DFT results

Calculations on Al2 Cl8 Pb1 [#15] with r²SCAN+rVV10 yield an E_hull of 20 meV atom⁻¹, an E_coh per atom of 3.65 eV per atom, a D_calc of 3.01 g/cm3 and an E_form (SOC) of -1.703 eV per atom. With r2SCAN, we obtain for O10 Rb1 V4 [#11] (remark: the magnetic order is undecided) a max. atomic moment of 0.26 Bohr magnetons, a net magnetization of 0.05 T and an energy gain of the FM state over the most stable alternative spin configuration of 0.0 meV per magnetic atom. With r²SCAN+rVV10, we obtain for C20H10Cl2N2 [#15] an E_hull of 284 meV atom⁻¹, an E_coh per atom of 5.56 eV per atom and a D_calc of 1.61 g/cm3. Calculations on CsAlO2 [Fd-3m] with r2SCAN yield a calculated E_gap of 5.3 eV. With r2SCAN, we obtain for α-NdB3O6 a Pugh's ratio B/G of 2.31, a longitudinal sound velocity of 6.93 km/s, a transverse speed of sound of 3.63 km/s, a Debye-averaged speed of sound of 4.06 km/s, a Debye temp. of 559 K and a minimum lattice thermal conductivity of 1.7 W/m·K. With r²SCAN+rVV10, we obtain for Ruddlesden-Popper Ba2ZrO4 [I4/mmm] an incompressibility of 121 GPa. Calculations on Cu6 Nb1 S8 Ta1 [#115] with r²SCAN + SOC yield an undoped Seebeck coefficient at 900 K of 152 μV K⁻¹. Calculations on a (001)-oriented surface of Ge2 Rh2 U1 [#139] (terminated by a half layer of U, with Ge beneath) with r2SCAN yield a local moment on the uranium atoms nearest the surface of 2.50 Bohr magnetons. Calculations on Cs2 Cu1 F4 [#139] with r2SCAN yield a formation enthalpy of -2.5 eV per atom. With MACE-MPA-0 (machine-learned potential), we obtain for L12 NiAu3 a wavenumber of the lowest-lying optical phonon at the Brillouin zone centre (negative if imaginary) of 76.74 cm^-1. Calculations on Mg3VN3 [Cmcm] with r2SCAN yield a calculated minimum direct band gap of 0.76 eV. With r2SCAN, we obtain for Np1 O6 Y1 Zn1 [#163] a volume of 13 Å^3/atom. Calculations on As1 Ba6 P2 [#12] with r²SCAN+rVV10 yield a Ba-5d N(E_F) per eV per Ba atom of 0.073, an As-4s N(E_F) per eV per As atom of 0.011, an As-4p N(E_F) per eV per As atom of 0.027 and a P-3p N(E_F) per eV per P atom of 0.024. With PBEsol, we obtain for Ba2 O6 Pb1 Sn3 [#1] an incompressibility of 37 GPa. With HSE06 + SOC, we obtain for Ca4 O1 P1 Sb1 [#107] an undoped Seebeck coefficient at 900 K of -264 μV K⁻¹. Calculations on Ag4 Br2 Cl1 I1 [#82] with r2SCAN yield a conduction-band effective mass of 0.25 m₀. Calculations on a nearest-neighbor Be_Ga–In_Ga pair in β-Ga2O3 with HSE06 yield a binding energy of the complex (positive = bound) for Fermi level at the host's own trapped hole's level of 0.05 eV, a binding energy of the complex (positive = bound) for Fermi energy at mid-gap of 0.08 eV, a binding energy of the complex (positive = bound) for Fermi energy at the conduction band edge of 0.08 eV and a binding energy of the complex (positive = bound) for neutral defects of 0.04 eV. Calculations on Ag1 Al1 Ge1 Se4 [#82] with r²SCAN+rVV10 yield an incompressibility of 37 GPa. With PBEsol, we obtain for a (211)-oriented surface of Re1 W3 [#225] a surface energy per unit area of 3.6 J/m2. Calculations on Sc4AuS2 [Cmcm] with r2SCAN yield an ε_2 at 0.5 eV excluding the intraband (Drude) term of 52, an ε_2 at 0.75 eV excluding the intraband (Drude) term of 34, an ε_2 at 1 eV excluding the intraband (Drude) term of 28, an ε_2 at 1.25 eV excluding the intraband (Drude) term of 20, an ε_2 at 1.5 eV excluding the intraband (Drude) term of 18 and an ε_2 at 2 eV excluding the intraband (Drude) term of 11. Calculations on a neutral Ca vacancy in CaV2O4 [P21/c] (Ca-rich) with r²SCAN+U yield a total magnetic moment change ΔM of 2 Bohr magnetons. Calculations on In2 Sb2 Se3 Te3 [#10] with r²SCAN+D3(BJ) yield a near-Fermi-level density of states (DOS, window half-width ≈ 0.2 eV) of 0.272 states/eV per atom. With r²SCAN+rVV10 with HSE06 band edges, we obtain for V on Ga's site in Ga7AlSb8 [F-43m] (site 24g at 0.0 0.25 0.25, in the growth that favours it most) (remark: further charges may be stable) a ΔE_f(q = 0) with the Fermi energy at the VBM of 1.35 eV and a ΔE_f(q = -1) with the Fermi energy at the VBM of 2.05 eV. Calculations on Ag1 Na2 O2 Rb1 [#58] with r2SCAN yield a first-neighbor distance r(Ag–O) of 2.02 Å, a first-neighbor distance r(Na–O) of 2.25 Å and a first-neighbor distance r(Rb–O) of 2.97 Å.